| Crystal | Space group | Method | Remark | Result |
|---|---|---|---|---|
| YSb3S6 | Pmn21 | HSEsol | - | volume of the conventional unit cell (20 atoms) 467.0 Å³ |
| cesium germanium iodide (CsGeI<sub>3</sub>) | P4/mbm | DFT (r2SCAN) | doubtful: differences from other cells or methods may come from unequal k-meshes, smearings or other settings | volume of the unit cell (Z = 2) 421.6 Å³ |
| ordered MgZr<sub>0.5</sub>Ti<sub>0.5</sub>O<sub>3</sub> | P2<sub>1</sub>/c | hybrid DFT (HSE06) | - | conventional cell volume 211.2 Å³; number of atoms in the cell 20 |
| CaSnBi<sub>2</sub> | I-42d | r2SCAN+rVV10 | - | cell volume V (16 atoms) 617.3 Å³ |
| sodium trisilicate (Na<sub>2</sub>Si<sub>3</sub>O<sub>7</sub>) | P2<sub>1</sub>/c | r2SCAN+rVV10 | - | unit-cell volume (Z = 4) 636.5 Å³; volume per atom 13.26 Å³ |
| zinc aluminate spinel | Fd-3m | vdW-DF-cx | - | unit cell volume (Z = 8) 533.7 Å³ |
| RbSc(SeO<sub>3</sub>)<sub>2</sub> | P6<sub>3</sub>mc | r2SCAN+rVV10 | - | unit-cell volume 323.4 Å³; number of formula units Z 2 |
| Li<sub>2</sub>CaSnBr<sub>6</sub> | R3 | r2SCAN+rVV10 | - | cell volume (hexagonal axes, Z = 3) 833.7 Å³ |